{"compound": "indium aluminum bismuth antimonide (InAl2BiSb2)", "space_group": "I-4m2", "method": "r2SCAN+rVV10", "highest vibration at Γ, without the longitudinal shift [cm⁻¹]": 322, "frequency of the strongest infrared line [cm⁻¹]": 298, "share of the strongest infrared line in the strength of all [%]": 46, "strength of the strongest infrared line [km/mol per formula unit]": 497, "strength per volume of all the infrared lines [km/mol per Å³]": 5.71}
{"compound": "Mn5MgO7F", "space_group": "R3m", "method": "r2SCAN+U", "highest vibration at Γ, without the longitudinal shift [cm⁻¹]": 604, "share of the strongest infrared line in the strength of all [%]": 28, "strength of the strongest infrared line [km/mol per formula unit]": 2366, "strength per volume of all the infrared lines [km/mol per Å³]": 52.81, "frequency of the strongest infrared line [cm⁻¹]": 501}
{"compound": "Na2N3Cl", "space_group": "R-3m", "method": "r2SCAN+rVV10", "highest vibration at Γ, without the longitudinal shift [cm⁻¹]": 2200, "strongest Raman line between 120 and 400 cm⁻¹ [cm⁻¹]": 173, "scattering efficiency of the strongest Raman line between 120 and 400 cm⁻¹ [10⁻⁹ per cm and steradian]": 54.1, "share of the strongest Raman line between 120 and 400 cm⁻¹ in the spectrum's area [%]": 8, "scattering efficiency of all the Raman lines between 120 and 400 cm⁻¹, longitudinal ones aside [10⁻⁹ per cm and steradian]": 60.0}